First-principles data

| Crystal | Symmetry | Method | Remark | Result |
|---|---|---|---|---|
| TbIr3B2 | P6/mmm | r2SCAN + spin-orbit coupling | The undoped crystal's own electrons and holes change the coefficient by 10 μV/K or more up to 10²¹ per cm³ at 300 K, up to 10²¹ at 600 K and up to 10²¹ at 900 K, and the second set's often at heavier doping and lower temperature too. Those values, of which some even have their sign reversed, hang on the overlap, and on giving electrons and holes the same relaxation time. r2SCAN can close a real gap. In the DFT code and without spin-orbit coupling, HSE06 gives these bands no gap | thermoelectric power of the undoped crystal at 300 K -11 μV K⁻¹; thermoelectric power of the undoped crystal at 600 K -21 μV K⁻¹; thermoelectric power of the undoped crystal at 900 K -28 μV K⁻¹ |
| As1 Ba4 Bi1 O1 | I4mm | r2SCAN + spin-orbit coupling | The undoped crystal's own electrons and holes change the coefficient by 10 μV/K or more up to 10¹⁸ per cm³ at 600 K and up to 10¹⁹ at 900 K, and the second set's often at heavier doping and lower temperature too. Those values hang on the gap, and on giving electrons and holes the same relaxation time. r2SCAN usually makes a gap too narrow. HSE06 gives these bands a gap of 0.70 eV | undoped a-axis Seebeck coefficient at 600 K -20 μV K⁻¹; undoped a-axis Seebeck coefficient at 900 K -36 μV K⁻¹; undoped thermopower at 300 K with ∇T along c -246 μV K⁻¹; undoped thermopower at 600 K with ∇T along c -204 μV K⁻¹; undoped thermopower at 900 K with ∇T along c -169 μV K⁻¹ |
| Cu2HgSnSe2S2 | C2 | r2SCAN + spin-orbit coupling | The undoped crystal's own electrons and holes change the coefficient by 10 μV/K or more up to 10¹⁹ per cm³ at 300 K, up to 10²⁰ at 600 K and up to 10²⁰ at 900 K, and the second set's often at heavier doping and lower temperature too. Those values, of which some even have their sign reversed, hang on the gap, and on giving electrons and holes the same relaxation time. r2SCAN can close a real gap. HSE06 gives these bands a gap of 0.49 eV | thermoelectric power of the undoped crystal at 300 K -49 μV K⁻¹; thermoelectric power of the undoped crystal at 600 K -40 μV K⁻¹; thermoelectric power of the undoped crystal at 900 K -47 μV K⁻¹ |
| Co1 Ge1 S1 | P2_1/c | HSE06 + spin-orbit coupling | - | thermoelectric power of the undoped crystal at 300 K 304 μV K⁻¹; thermoelectric power of the undoped crystal at 600 K 180 μV K⁻¹; thermoelectric power of the undoped crystal at 900 K 135 μV K⁻¹ |
| PbHfS3 (lead hafnium sulfide) | Pnma | r2SCAN + spin-orbit coupling | - | thermoelectric power of the undoped crystal at 900 K -287 μV K⁻¹ |
| AgPdAuF6 (silver palladium gold fluoride) | P4_2nm | r2SCAN + spin-orbit coupling | The undoped crystal's own electrons and holes change the coefficient by 10 μV/K or more up to 10¹⁸ per cm³ at 300 K, up to 10²⁰ at 600 K and up to 10²¹ at 900 K, and the second set's often at heavier doping and lower temperature too. Those values, of which some even have their sign reversed, hang on the gap, and on giving electrons and holes the same relaxation time. r2SCAN usually makes a gap too narrow. HSE06 gives these bands a gap of 1.04 eV; The holes are so heavy that they may hop rather than move in bands, which the calculation assumes | thermoelectric power of the undoped crystal at 300 K -539 μV K⁻¹; thermoelectric power of the undoped crystal at 600 K -350 μV K⁻¹; thermoelectric power of the undoped crystal at 900 K -268 μV K⁻¹ |
| As1 Nd1 O1 Zn1 | P4/nmm | hybrid DFT (HSE06) | - | thermoelectric power of the undoped crystal at 900 K -180 μV K⁻¹ |
| Ag2GeTe3 | Cmc21 | r2SCAN + spin-orbit coupling | The undoped crystal's own electrons and holes change the coefficient by 10 μV/K or more up to 10¹⁸ per cm³ at 300 K, up to 10¹⁹ at 600 K and up to 10²⁰ at 900 K, and the second set's often at heavier doping and lower temperature too. Those values, of which some even have their sign reversed, hang on the gap, and on giving electrons and holes the same relaxation time. r2SCAN usually makes a gap too narrow. HSE06 gives these bands a gap of 0.44 eV | thermoelectric power of the undoped crystal at 300 K -158 μV K⁻¹; thermoelectric power of the undoped crystal at 600 K -62 μV K⁻¹; thermoelectric power of the undoped crystal at 900 K -4 μV K⁻¹ |
| Ba4 C2 Cu1 Li1 O10 | I-42m | r2SCAN + spin-orbit coupling | The undoped crystal's own electrons and holes change the coefficient by 10 μV/K or more up to 10¹⁸ per cm³ at 900 K, and the second set's often at heavier doping and lower temperature too. Those values hang on the gap, and on giving electrons and holes the same relaxation time. r2SCAN usually makes a gap too narrow. HSE06 gives these bands a gap of 2.69 eV | thermoelectric power of the undoped crystal at 900 K -47 μV K⁻¹ |
| CaSn5Te6 (calcium tin telluride) | C2/m | HSE06 + spin-orbit coupling | - | thermoelectric power of the undoped crystal along its lowest-resistivity direction at 300 K 212 μV K⁻¹; thermoelectric power of the undoped crystal along its lowest-resistivity direction at 600 K 95 μV K⁻¹; thermoelectric power of the undoped crystal along its lowest-resistivity direction at 900 K 29 μV K⁻¹; Seebeck coefficient S of the undoped material at 300 K along the axis of second-highest conductivity 66 μV K⁻¹; Seebeck coefficient S of the undoped material at 600 K along the axis of second-highest conductivity 103 μV K⁻¹; Seebeck coefficient S of the undoped material at 900 K along the axis of second-highest conductivity 0 μV K⁻¹ |
| lead(IV) sulfide | Pa-3 | HSE06 + spin-orbit coupling | - | thermoelectric power of the undoped crystal at 600 K 563 μV K⁻¹; thermoelectric power of the undoped crystal at 900 K 427 μV K⁻¹ |
| Ba4RhSbO8 | Cmmm | r2SCAN + spin-orbit coupling | The undoped crystal's own electrons and holes change the coefficient by 10 μV/K or more up to 10¹⁹ per cm³ at 600 K and up to 10²⁰ at 900 K, and the second set's often at heavier doping and lower temperature too. Those values, of which some even have their sign reversed, hang on the gap, and on giving electrons and holes the same relaxation time. r2SCAN usually makes a gap too narrow. HSE06 gives these bands a gap of 1.84 eV | undoped thermopower at 300 K with ∇T along c -710 μV K⁻¹; undoped thermopower at 600 K with ∇T along c -429 μV K⁻¹; undoped thermopower at 900 K with ∇T along c -323 μV K⁻¹ |
| SnSe5 | C2/m | HSE06 + spin-orbit coupling | - | thermoelectric power of the undoped crystal at 600 K -211 μV K⁻¹; thermoelectric power of the undoped crystal at 900 K -190 μV K⁻¹ |
| As1 Ba1 Se2 | C2 | r2SCAN + spin-orbit coupling | - | thermoelectric power of the undoped crystal along its lowest-resistivity direction at 900 K -374 μV K⁻¹; Seebeck coefficient S of the undoped material at 900 K along the axis of second-highest conductivity -688 μV K⁻¹; thermoelectric power of the undoped crystal along its least conducting principal axis at 900 K -142 μV K⁻¹ |
| CuPtGaO4 (copper platinum gallium oxide) | Imma | r2SCAN + spin-orbit coupling | The undoped crystal's own electrons and holes change the coefficient by 10 μV/K or more up to 10¹⁹ per cm³ at 600 K and up to 10²⁰ at 900 K, and the second set's often at heavier doping and lower temperature too. Those values, of which some even have their sign reversed, hang on the gap, and on giving electrons and holes the same relaxation time. r2SCAN usually makes a gap too narrow. HSE06 gives these bands a gap of 1.43 eV; The holes are so heavy that they may hop rather than move in bands, which the calculation assumes | undoped a-axis Seebeck coefficient at 300 K -660 μV K⁻¹; undoped a-axis Seebeck coefficient at 600 K -381 μV K⁻¹; undoped a-axis Seebeck coefficient at 900 K -309 μV K⁻¹; Seebeck coefficient along b at zero doping and T = 300 K -672 μV K⁻¹; Seebeck coefficient along b at zero doping and T = 600 K -377 μV K⁻¹; Seebeck coefficient along b at zero doping and T = 900 K -310 μV K⁻¹ |
| AsSe2 | C2/m | HSE06 + spin-orbit coupling | - | thermoelectric power of the undoped crystal at 600 K -183 μV K⁻¹; thermoelectric power of the undoped crystal at 900 K -82 μV K⁻¹ |